Simulation summary

BaSrBiScO6 [#216] by DFT-r2SCAN -> average volume per atom 14.4 A^3/atom
Ba2TaTiO6 [#225] by LDA (VWN) -> density of states within about 0.2 eV of the Fermi energy 0.233 states/eV per atom
ordered Ge0.75Si0.25O2 [#3], neutral O monovacancy (VO) (site 2 of 4), 24-atom simulation cell, with respect to the elemental phases by DFT-PBE -> defect formation enthalpy ΔH_f 3.99 eV
In3BN4 [P-43m] by DFT-PBEsol (remark: doubtful) -> density of states within about 0.4 eV of the Fermi energy 0.024 states/eV per atom
In2AlN3 [P-3m1], +1.2% uniaxial strain along [0001] by WC -> calculated minimum direct energy gap 1.029 eV
NaBe2As2 [#62] by r²SCAN+rVV10, for the best-conducting or the mean polarisation -> energy of the first plasmon for the polarisation of highest conductivity or averaged over polarisations 2.56 eV
SrAu2Si2 [#139] by phonons alone in r²SCAN, at 300 K -> r2SCAN electron mean free path at room temperature 9.0 nm
cubic sodium thioantimonate by DFT-HSE06 -> calculated E_g 3.11 eV
Cs3Li2Mn2O8 [Cm] by r²SCAN+U -> density ρ 3.70 g/cc, density of states at the Fermi level 0.60 per eV per atom
layered LiRhO2 [R-3m] by PET-OMAD-S (machine-learned potential) -> modulus of rigidity (Hill average) 48.45 GPa, Young's modulus (Voigt–Reuss–Hill average) 128.2 GPa, C11 244.7 GPa, C12 116.2 GPa, C13 71.32 GPa, C33 141.9 GPa
Tl2NiMnO6 [#14] by r²SCAN+U -> E_f -1.24 eV/atom
Li2PdH4 [#139] by DFT-PBE -> average volume per atom 9.5 A^3/atom